Computed values

1. Ta2Nb5Fe (space group Pbam): r²SCAN unit-cell volume (Z = 2) 274.7 Å³
2. AlBSb2 (space group No. 160): r²SCAN unit cell volume (hexagonal axes) 569.4 Å³, number of formula units Z 6, volume per atom 23.72 Å³
3. Ho2Sb3Te (space group P4mm): r²SCAN+rVV10 unit-cell volume 163.8 Å³, number of formula units Z 1, volume per atom 27.30 Å³
4. NiCoMn2Y2Ge4 (space group No. 21): r²SCAN+rVV10 volume of the conventional unit cell 332.8 Å³, number of atoms in the cell 20